crystal	space group	method	result
La12In3Al	P4/mmm	r2SCAN	states at the Fermi level per eV per atom of its element (La 5d) 1.30; states at the Fermi level per eV per atom of its element (La 4f) 0.14; states at the Fermi level per eV per atom of its element (In 5s) 0.009; states at the Fermi level per eV per atom of its element (In 5p) 0.66; states at the Fermi level per eV per atom of its element (Al 3p) 0.70
SbN2Se2	C2/m	r2SCAN+rVV10	states at the Fermi level per eV per atom of its element (Sb 5s) 0.50; states at the Fermi level per eV per atom of its element (Sb 5p) 0.036; states at the Fermi level per eV per atom of its element (N 2p) 0.006; states at the Fermi level per eV per atom of its element (Se 4p) 0.88
Sc4TeSe2	Cmcm	r2SCAN	states at the Fermi level per eV per atom of its element (Sc 3d) 0.78; states at the Fermi level per eV per atom of its element (Te 5s) 0.007; states at the Fermi level per eV per atom of its element (Te 5p) 0.045; states at the Fermi level per eV per atom of its element (Se 4p) 0.048
Y2CrTcSi2C	Cm	r2SCAN	states at the Fermi level per eV per atom of its element (Y 4d) 0.52; states at the Fermi level per eV per atom of its element (Cr 3d) 0.95; states at the Fermi level per eV per atom of its element (Tc 4d) 0.96; states at the Fermi level per eV per atom of its element (Si 3p) 0.13; states at the Fermi level per eV per atom of its element (C 2p) 0.11
ZrZnIn	C2/m	r2SCAN	states at the Fermi level per eV per atom of its element (Zr 4d) 1.12; states at the Fermi level per eV per atom of its element (Zn 3d) 0.018; states at the Fermi level per eV per atom of its element (In 5s) 0.027; states at the Fermi level per eV per atom of its element (In 5p) 0.21
SrRh2SnSb	P4/nmm	r2SCAN	states at the Fermi level per eV per atom of its element (Sr 4d) 0.41; states at the Fermi level per eV per atom of its element (Rh 4d) 0.55; states at the Fermi level per eV per atom of its element (Sn 5s) 0.056; states at the Fermi level per eV per atom of its element (Sn 5p) 0.44; states at the Fermi level per eV per atom of its element (Sb 5s) 0.044; states at the Fermi level per eV per atom of its element (Sb 5p) 0.43
Li3In2	R-3m	r2SCAN	states at the Fermi level per eV per atom of its element (In 5s) 0.043; states at the Fermi level per eV per atom of its element (In 5p) 0.40
CaAu5Ga2	Immm	r2SCAN	states at the Fermi level per eV per atom of its element (Ca 3d) 0.35; states at the Fermi level per eV per atom of its element (Au 5d) 0.092; states at the Fermi level per eV per atom of its element (Ga 4s) 0.10; states at the Fermi level per eV per atom of its element (Ga 4p) 0.48
Ti2IrPdCu2Ga2	P-4m2	r2SCAN	states at the Fermi level per eV per atom of its element (Ti 3d) 1.17; states at the Fermi level per eV per atom of its element (Ir 5d) 0.40; states at the Fermi level per eV per atom of its element (Pd 4d) 0.10; states at the Fermi level per eV per atom of its element (Cu 3d) 0.24; states at the Fermi level per eV per atom of its element (Ga 4s) 0.022; states at the Fermi level per eV per atom of its element (Ga 4p) 0.30
HfZrSnN	P-6m2	r2SCAN	states at the Fermi level per eV per atom of its element (Hf 5d) 0.57; states at the Fermi level per eV per atom of its element (Zr 4d) 0.64; states at the Fermi level per eV per atom of its element (Sn 5s) 0.037; states at the Fermi level per eV per atom of its element (Sn 5p) 0.20; states at the Fermi level per eV per atom of its element (N 2p) 0.097
Zr9Mo4Ir	P63/mmc	r2SCAN	states at the Fermi level per eV per atom of its element (Zr 4d) 0.80; states at the Fermi level per eV per atom of its element (Mo 4d) 0.75; states at the Fermi level per eV per atom of its element (Ir 5d) 0.29
Sr4Zn2AlSi5	P-6m2	r2SCAN	states at the Fermi level per eV per atom of its element (Sr 4d) 0.40; states at the Fermi level per eV per atom of its element (Zn 3d) 0.013; states at the Fermi level per eV per atom of its element (Al 3p) 0.27; states at the Fermi level per eV per atom of its element (Si 3p) 0.30
Mg3Ag2Ga9	Immm	r2SCAN	states at the Fermi level per eV per atom of its element (Ag 4d) 0.071; states at the Fermi level per eV per atom of its element (Ga 4s) 0.10; states at the Fermi level per eV per atom of its element (Ga 4p) 0.23
Mg2In6Sn	P-1	r2SCAN	states at the Fermi level per eV per atom of its element (In 5s) 0.11; states at the Fermi level per eV per atom of its element (In 5p) 0.35; states at the Fermi level per eV per atom of its element (Sn 5s) 0.10; states at the Fermi level per eV per atom of its element (Sn 5p) 0.38
Ca2Zn2I	P63/mmc	r2SCAN+rVV10	states at the Fermi level per eV per atom of its element (Ca 3d) 0.48; states at the Fermi level per eV per atom of its element (Zn 3d) 0.006; states at the Fermi level per eV per atom of its element (I 5p) 0.016
Mg3Pd2Zn2Ga4	P-3m1	r2SCAN	states at the Fermi level per eV per atom of its element (Pd 4d) 0.18; states at the Fermi level per eV per atom of its element (Zn 3d) 0.012; states at the Fermi level per eV per atom of its element (Ga 4s) 0.072; states at the Fermi level per eV per atom of its element (Ga 4p) 0.50